When Ag₂F₃ [Pnma] is calculated with DFT-r2SCAN, the volume of the unit cell (Z = 4) is 292.4 Å³. When monoclinic NaSbS2 [C2/c] is calculated with SCAN, the volume of the unit cell is 380.3 Å³, the number of atoms in the cell is 16 and the volume per atom is 23.77 Å³. We ran DFT-PBE on Cr₇Se₈ [C2/m] and found that its volume of the unit cell (30 atoms) is 564.0 Å³. We ran DFT-r2SCAN on H₁₂RhZr₄ [Im-3m] and found that its volume of the unit cell is 282.5 Å³ and its number of formula units Z is 2. When BaCaF₆Sr [Imm2] is calculated with optB88-vdW, the volume of the unit cell (Z = 2) is 303.6 Å³. When Co₃Mn [P4/mmm] is calculated with DFT-r2SCAN, the volume of the unit cell is 46.08 Å³ and the number of formula units Z is 1. We ran PBE0 on strontium silicofluoride (SrSiF₆) [R-3m] and found that its volume of the unit cell (hexagonal axes, Z = 3) is 285.8 Å³. We ran DFT-PBEsol on Ni₅Ti [Cmmm] and found that its volume of the unit cell is 131.4 Å³ and its number of formula units Z is 2. We ran DFT-HSE06 on SnGe2SeS2 [Cm] and found that its volume of the unit cell is 280.0 Å³, its number of formula units Z is 2 and its volume per atom is 23.33 Å³. When Co3(AsO4)2 [Cmce] is calculated with r²SCAN+U, the volume of the unit cell is 567.3 Å³, the number of formula units Z is 4 and the volume per atom is 10.91 Å³. When WMo2Re [Fm-3m] is calculated with DFT-r2SCAN, the volume of the unit cell (Z = 4) is 247.8 Å³. When CFe₈Zn [C2/m] is calculated with DFT-r2SCAN, the volume of the unit cell (20 atoms) is 226.6 Å³ and the volume per atom is 11.33 Å³. When Ga₂La [P6/mmm] is calculated with PET-OMAD-S (machine-learned potential), the volume of the unit cell is 68.94 Å³ and the number of formula units Z is 1. When AlC₂O₆Rb [R-3] is calculated with r²SCAN+D3(BJ), the volume of the unit cell (hexagonal axes, 30 atoms) is 361.0 Å³. When Cd₃Te₄Zn [I-42m] is calculated with MACE-MPA-0 (machine-learned potential), the volume of the unit cell is 558.0 Å³ and the number of formula units Z is 2. We ran r²SCAN+SOC on Br₆CsIn₂La [R3] and found that its volume of the unit cell (hexagonal axes, Z = 3) is 1288 Å³. When GeTa₂ [I4/mcm] is calculated with DFT-HSE06, the volume of the unit cell (Z = 4) is 200.4 Å³. When LuS₂Tl [R-3m] is calculated with DFT-PBEsol, the volume of the unit cell (hexagonal axes) is 287.7 Å³ and the number of formula units Z is 3. When C₆CaMgN₆O₆Sr [R3] is calculated with DFT-HSE06, the volume of the unit cell (hexagonal axes, Z = 3) is 658.3 Å³. We ran PET-OMAD-S (machine-learned potential) on HfTiHg [P4/nmm] and found that its volume of the unit cell is 116.1 Å³, its number of formula units Z is 2 and its volume per atom is 19.36 Å³. We ran DFT-PBEsol on CuNi₂Ti [Fm-3m] and found that its volume of the unit cell (16 atoms) is 188.0 Å³. When As₂BaO₈Zn₂ [P2₁/c] is calculated with DFT-r2SCAN, the volume of the unit cell is 832.5 Å³ and the number of atoms in the cell is 52. When Co₂Fe₄Pd [I4mm] is calculated with DFT-PBEsol, the volume of the unit cell (Z = 2) is 162.6 Å³. When PbS₃SeSn₃ [Immm] is calculated with DFT-PBEsol, the volume of the unit cell is 794.9 Å³ and the number of atoms in the cell is 32.